First-principles data

* LaAgAl4Ge2 (R-3m): r2SCAN meta-GGA bulk modulus 82 GPa
* hexagonal Cu$_2$InNi$_2$Sn (#187): PET-OMat-S (machine-learned potential) bulk modulus 121 GPa
* monoclinic CoLa$_2$O$_6$Pd (#14): r2SCAN+U bulk modulus 162 GPa
* tetragonal Al$_2$Nb$_3$ (#127): r2SCAN meta-GGA bulk modulus 166 GPa
* ZrVRh6 (P4/mmm): r2SCAN meta-GGA bulk modulus 251 GPa
* KGeBi (P63mc): PET-OMat-S (machine-learned potential) bulk modulus 21 GPa
* orthorhombic IrPSe (#61): r2SCAN meta-GGA bulk modulus 172 GPa
* tetragonal CaGaSr$_2$ (#123): r2SCAN meta-GGA bulk modulus 20 GPa
* triclinic MgMo$_2$O$_{10}$P$_2$ (#2): r2SCAN+U bulk modulus 109 GPa
* trigonal GeScTe$_3$ (#162): r2SCAN meta-GGA bulk modulus 18 GPa
* orthorhombic La$_3$NiPt$_2$Sn$_2$Zn (#38): r2SCAN meta-GGA bulk modulus 90 GPa
* Bi2Se (P-3m1): r2SCAN+rVV10 bulk modulus 37 GPa